Calculated properties

Calculations on triclinic ZrS<sub>2</sub>IBr (P-1) with PET-OMAD-S+D3(BJ) (machine-learned potential) yield a volume of the conventional unit cell of 254.0 Å³ and a number of atoms in the cell of 10.
With r2SCAN meta-GGA, we obtain for Pt3Cd2 (I4/mmm) a cell volume V (10 atoms) of 166.1 Å³.
With HSE06 hybrid DFT, we obtain for orthorhombic Rh<sub>5</sub>NiAl<sub>6</sub> (Cmmm) a volume of the conventional unit cell of 309.9 Å³ and a number of formula units Z of 2.
Calculations on tetragonal stannic oxide (P4<sub>2</sub>/nmc) with DFT (PBE) yield a unit cell volume (Z = 2) of 71.43 Å³ and a volume per atom of 11.91 Å³.
Calculations on monoclinic SnSTe (Pm) with PBE+D3(BJ) yield a cell volume (12 atoms) of 317.3 Å³ and a volume per atom of 26.44 Å³.
With r2SCAN meta-GGA, we obtain for orthorhombic Cs<sub>2</sub>ZnCoO<sub>4</sub> (Cmc2<sub>1</sub>) a cell volume V of 618.2 Å³ and a number of formula units Z of 4.
With PET-OMat-S (machine-learned potential), we obtain for ZrO2 (C2/m) a conventional cell volume of 362.5 Å³ and a number of formula units Z of 8.
Calculations on In2PSb (R3m) with N12 yield a unit cell volume (hexagonal axes) of 711.2 Å³, a number of atoms in the cell of 24 and a volume per atom of 29.63 Å³.
Calculations on trigonal Si<sub>8</sub>GeC<sub>5</sub>Sn<sub>2</sub> (P3m1) with MACE-MPA-0 (machine-learned potential) yield a unit cell volume of 237.0 Å³ and a number of formula units Z of 1.
With PET-OMAD-S (machine-learned potential), we obtain for trigonal TiNb<sub>2</sub>Mo<sub>3</sub>N<sub>6</sub> (P3m1) a cell volume of 120.2 Å³, a number of formula units Z of 1 and a volume per atom of 10.01 Å³.
With DFT-LDA, we obtain for rhombohedral Al<sub>2</sub>SeS (R3m) a unit cell volume (hexagonal axes, 12 atoms) of 267.4 Å³ and a volume per atom of 22.28 Å³.
Calculations on tetragonal Co<sub>5</sub>CuAl<sub>4</sub> (P4/mmm) with r2SCAN-L yield a conventional cell volume (Z = 1) of 112.5 Å³ and a volume per atom of 11.25 Å³.